Computed values

chalcopyrite CdGeAs2, temperature: 300, grain: 50 by DFT-r2SCAN => lattice contribution to the c-axis thermal conductivity at room temperature from Boltzmann transport theory at the r2SCAN level 7.47 W/mK, fraction of bulk lattice thermal conductivity retained at a grain size of 50 nm at room temperature (r2SCAN) 31 % [experiment: thermal conductivity = 4.9 W/(m K) (298 K)]
InGaZnO4 in P2/m, N on O's site next to W on In's site, an ordered alloy by DFT-HSE06 => association energy (N_{O}× + W_{In}•• → (N_{O}–W_{In})••, isolated defects minus complex) 1.69 eV, association energy (N_{O}′ + W_{In}•• → (N_{O}–W_{In})•, isolated defects minus complex) 1.36 eV
Sc3Al5O12 in Ia-3d by DFT-r2SCAN => rate of change of the band gap with pressure 12.0 meV/GPa, calculated volumetric deformation potential of the energy gap -2.33 eV, K 194 GPa
CsTlGa2I8 in P-3 by r2SCAN+rVV10 => Vzz at the Ga nucleus -0.65 ×10²¹ V/m², quadrupole asymmetry parameter for gallium 0.00, absolute value of eQV_zz/h at the gallium nucleus 2.70 MHz, highest nuclear quadrupole resonance frequency of gallium 1.35 MHz
AlPdSrBa in R3m, No. 160 by r2SCAN+rVV10 => stiffness coefficient c11 34.0 GPa, stiffness coefficient c12 24.3 GPa, stiffness coefficient c13 8.3 GPa, stiffness coefficient c33 29.6 GPa, stiffness coefficient c44 4.3 GPa, stiffness coefficient c14 1.2 GPa
defect chalcopyrite Al2CdSe4 in I-4, No. 82 by r2SCAN+rVV10 => effective mass of electrons 0.22 m_0
Au2PtPd9 in P4/mmm, No. 123 by r2SCAN + spin-orbit coupling => total spin magnetisation (μ₀M_spin) 0.20 T
PbPdSiP4O14 in P21/m, No. 11 by r2SCAN + spin-orbit coupling => spin splitting ΔEVB 0.00 meV, spin-splitting parameter α of the valence band 0.00 eV Å, conduction-band spin splitting 0.00 meV, CB spin-splitting coefficient α 0.00 eV Å
ZnIrLa in Pnma, No. 62 by DFT-r2SCAN => average Bader volume of La 20.7 Å^3, average Bader volume of Ir 26.1 Å^3, average Bader volume of Zn 15.3 Å^3
Gd2PbSe4 in P2/m, No. 10 by Boltzmann equation in the hybrid HSE06 (remark: without scattering by spins) => κL anisotropy (max/min) at room temperature from the HSE06 phonon BTE 1.81, smallest principal value of the lattice thermal conductivity tensor at room temperature (HSE06) 0.75 W/mK, orientationally averaged κph at room temperature from the BTE with HSE06 force constants 1.08 W/mK
Tl4YAc3Te8 in R-3m by r2SCAN+rVV10 => calculated band gap with SOC 1.07 eV
Sn3AgPt2Th2Tm in P3m1, No. 156 by r2SCAN+rVV10 => formation enthalpy -0.97 eV per atom
AuY3O6 in P-1, No. 2, at 600 K by DFT-r2SCAN => lattice contribution to the thermal conductivity along a within one grain of size 100 nm 3.2 W/mK, grain-interior phonon thermal conductivity parallel to b at 100 nm grain size 3.5 W/mK, κL along c in a single 100 nm grain 2.7 W/mK
CuLaSrSbO6 in Pc, No. 7 by DFT-r2SCAN => stiffness coefficient c44 65.5 GPa, stiffness coefficient c55 62.7 GPa, stiffness coefficient c66 60.2 GPa, stiffness coefficient c15 -18.8 GPa, stiffness coefficient c25 -1.7 GPa, stiffness coefficient c35 4.2 GPa
PdP2S6 in C2, No. 5 by r2SCAN+rVV10 => stiffness coefficient c46 -0.7 GPa
C2N4O4Te3 in C2/c, No. 15 by HSE06+D3 => lattice parameter a 14.35 Å, b-axis lattice constant 9.139 Å, c-axis lattice parameter 9.204 Å, crystallographic density Dx 3.566 g/cm³, mean nearest-neighbour (NN) spacing 1.506 Å, angle between the a and c axes of the conventional cell 125.6 degrees
K3Tl3NiF8 in R-3m by r2SCAN+U => energy above the convex hull 65 meV atom⁻¹, crystallographic density Dx 5.23 g/cm³, ΔEf with SOC -2.337 eV per atom
Pb4Bi2S7 in R-3m by r2SCAN+rVV10 => effective mass of electrons 0.31 m_0
Pt3CuO8 in R-3m, No. 166 by r2SCAN+U+rVV10 => formation enthalpy -0.54 eV per atom
stibnite Sb2S3 in Pnma, sheet, 1 layer by r2SCAN+D3(BJ) => cleaving energy 0.47 J m-2
(100) Pt5V4Sc surface in P4/m, No. 83 by DFT-PBEsol => surface energy per unit area 2.64 J m-2
CoTl3Cl5 in I4/mcm, No. 140 by r2SCAN+U+rVV10 (remark: has imaginary modes) => largest imaginary phonon frequency -30 cm-1, highest lattice vibrational frequency 333 cm-1, frequency of the uppermost LO branch as q → 0 332 cm-1
fcc gold (111) on a hexagonal Zr3Al3C5 (0001) substrate by r2SCAN+rVV10 => W_sep 2.96 J m-2, shortest interatomic distance across the interface 2.46 Å, CPD 2.49 eV
6H-SiC in P63mc, No. 186, substitutional N on the C site (N_{C}), site 2a at 0 0 0.37, in the growth that favours it most by r2SCAN with HSE06 band edges (remark: further charges may be stable) => E_f(q = +1, EF = E_VBM) -1.28 eV, E_f(q = 0, EF = E_VBM) 1.56 eV
La3GeSeS in C2, No. 5 by r2SCAN+SOC => average DOS within approximately ±0.4 eV of the Fermi level 0.349 states/eV per atom, ΔE_mix vs. Immm La3GeSe2 and Immm La3GeS2 4.393 meV atom⁻¹
Sn6Sb2TeSe3 in P-1, No. 2, substitutional S on the Se site (S_{Se}) (site 2 of 2), 1 in 9 by DFT-r2SCAN (remark: doubtful: the cells may differ in a second way, such as a distortion that only some of them made, so their differences needn't come from the stated change) => average DOS within approximately ±0.4 eV of the Fermi level 0.371 states/eV per atom
InRh3C in Pm-3m, No. 221 by DFT-r2SCAN => plasmonic quality factor −ε1/ε2 at 633 nm 0.07, solar absorptance αs (opaque) 44 %, visible light transmittance of a 10 nm film 23 %, mean imaginary part of the interband dielectric function from 800 to 2500 nm 37
PdCa2Sr in Pnma, No. 62 by DFT-r2SCAN => ε1 at 633 nm -8.4, imaginary relative permittivity (2nk) at 633 nm 6.7
K2InGaO4 in I-4 by DFT-r2SCAN => K 3p PDOS per atom integrated over occupied states 5.9, K 3p-band center vs. VBM (occupied states) -11.82 eV, In 5s PDOS per atom integrated over occupied states 0.6, In 5s-band center vs. VBM (occupied states) -4.24 eV, In 5p PDOS per atom integrated over occupied states 0.8, In 5p-band center vs. VBM (occupied states) -2.15 eV
AgRh5Ba12 in C2/m, No. 12 by r2SCAN+rVV10 => Ba–Rh nearest-neighbor distance 3.03 Å, Ba–Ag nearest-neighbor distance 3.28 Å
In3Pt2Ca2 in C2/m, No. 12 by DFT-r2SCAN => Drude plasma frequency 4.32 eV, root-mean-square Fermi velocity 6.94 ×10⁵ m/s, ρλ 19.7 ×10⁻¹⁶ Ω m², lowest plasma frequency ωp 3.50 eV, maximum plasma frequency 4.95 eV, ρλ along the most favorable axis 16.8 ×10⁻¹⁶ Ω m²
AlCuNiTi in F-43m, No. 216, at 4 GPa by EAM (force field) => atomic volume 13.6 Å^3/atom